Computed values

When ZnTe (F-43m) is calculated with r²SCAN+rVV10, the d_h is 0.0 pC/N, the largest shear piezoelectric strain constant is 1.6 pC/N and the largest squared coupling factor of the thickness-shear mode is 0.1 %.